formula, symmetry, theory, max. EO coefficient rij [pm/V], (n³r)_max [pm/V], largest electro-optic n³r normalised to the permittivity along the field [pm/V]
C4Mg3O12Sr, No. 155, r²SCAN, 1.78, 7.81, 1.00
Na5Y4Si4O16F, I-4, r²SCAN, 0.34, 1.74, 0.14
S4SbTl3, No. 2, r2SCAN+rVV10, 0.00, 0.00, 0.00
Hg2BeTe3, Cmc21, r2SCAN and r2SCAN+rVV10, 10.5, 327, 20.6
ordered W0.75Mo0.25Se2, No. 187, r2SCAN and r2SCAN+rVV10, 0.10, 5.54, 0.37
beta-lithium orthovanadate, -, r²SCAN, 0.63, 3.45, 0.53
CdLi2O4Si, No. 31, r²SCAN, 1.30, 7.06, 0.95
Cd2HgMgS4, No. 121, r2SCAN and r2SCAN+rVV10, 5.53, 70.9, 6.88
AgBS2, No. 161, r²SCAN, 3.93, 47.4, 6.76
zinc telluride (ZnTe), No. 186, r2SCAN and r2SCAN+rVV10, 4.12, 89.7, 8.73
AsCa4OP, No. 107, r²SCAN, 1.39, 25.0, 1.18
Cu2MgSiSeS3, Cm, r²SCAN, 0.89, 14.7, 1.72